Computed values

TlHg2PtPd6 (Cmmm) was studied in r2SCAN, where its cohesion energy equals 3.51 eV/atom and its density of states at the Fermi energy equals 0.33 per eV per atom.
Al8Ag9Ca2 (R-3m) was studied in r2SCAN, where its cohesion energy equals 3.28 eV/atom and its density of states at the Fermi energy equals 0.35 per eV per atom.
PdV2H2 (I4/mmm) was studied in r2SCAN, where its cohesion energy equals 3.87 eV/atom.
B2 HgCe was studied in r2SCAN, where its cohesion energy equals 2.61 eV/atom.